{"compound": "baddeleyite (zirconium dioxide)", "system": "complex of Hf replacing Zr and Cl replacing O", "method": "HSE06", "remark": "Cl_O–Hf_Zr(+3) has rearranged away from the named sites; the host may rearrange around Cl_O–Hf_Zr(+3); the host may rearrange around Cl_O(+3)", "association energy (positive means attraction) for Fermi level at the host's own trapped hole's level [eV]": 0.01}
{"compound": "zinc-blende Si0.5Ge0.5", "space_group": "F-43m", "system": "silicon divacancy, ordered alloy", "method": "HSE06", "remark": "v_Si–v_Si(+1) can rearrange into a lower defect; v_Si–v_Si can rearrange into a lower defect", "association energy (positive means attraction) for Fermi energy at the valence band edge [eV]": 0.74}